First-principles data

RhPd₅ (space group P4/mmm, #123) / r2SCAN meta-GGA / magnetic polarization J: 0.45 T / spin polarization of the density of states at the Fermi level: -60 %
ScCoIr₂B (space group P4/mmm, #123) / r2SCAN meta-GGA / magnetic polarization J: 0.26 T / spin polarization of the density of states at the Fermi level: -12 %
Ba₂Ag (space group C2/m, #12) / r2SCAN meta-GGA / magnetic polarization J: 0.014 T / spin polarization of the density of states at the Fermi level: 1 %
AgPd₃O₆ (space group Cmmm, #65) / r2SCAN meta-GGA / magnetic polarization J: 0.083 T / spin polarization of the density of states at the Fermi level: -18 %
Ti2Fe2RuIrAl2 (space group P-4m2) / r2SCAN meta-GGA / magnetic polarization J: 0.074 T / spin polarization of the density of states at the Fermi level: -21 %
TlHg₂UF₆ (space group Fm3̄m, #225) / r²SCAN+U / magnetic polarization J: 0.049 T
CdMnCr₄Se₈ (space group F4̄3m, #216) / r2SCAN meta-GGA / magnetic polarization J: 0.64 T
Mn₂VAl (space group P4/mmm, #123) / r2SCAN meta-GGA / magnetic polarization J: 0.88 T / spin polarization of the density of states at the Fermi level: 21 %; vs experiment: Mn2VAl (L21, Fm-3m): saturation moment per atom 0.485 μB (5 K)
K₂NaRuCl₆ (space group C2/m, #12) / r²SCAN+rVV10 / magnetic polarization J: 0.047 T
MnV3(PO4)6 (space group P1) / r²SCAN+U / magnetic polarization J: 0.11 T
LiAgMoCl6 (space group P-31c) / r²SCAN+U / magnetic polarization J: 0.11 T
Bi₆Cr₅Se₁₆ (space group P1̄, #2) / r2SCAN meta-GGA / magnetic polarization J: 0.26 T / spin polarization of the density of states at the Fermi level: 16 %